Simulation summary

* MnPdNiIn in F-43m, No. 216: revTPSS (remark: another spin order may be lower) magnetic moment per formula unit 4.29 μB
* MnNb3Se6 in P6_322, No. 182: r2SCAN net moment 4.35 μB/formula unit
* Ag6O(AsO4)2 in I4/mmm, No. 139: r2SCAN total spin moment 1.99 μB per formula unit
* columbite-type nickel niobate: AM05 (remark: in its own antiferromagnetic order) total magnetic moment 0.00 μB/formula unit
* MoPt15B16 in Cm, No. 8: r2SCAN total magnetic moment per formula unit 0.00 μB
* EuZnSbF in P4/nmm, No. 129: PBEsol (remark: other calculations of this phase find no net moment) net magnetic moment 6.94 μB/formula unit
* CaInFeF6 in P3m1: HSE06 (remark: another spin order may be lower) net magnetic moment 5.00 μB per formula unit
* HfCr4 in P4/nmm, No. 129: r²SCAN+rVV10 total spin moment 0.00 μB/formula unit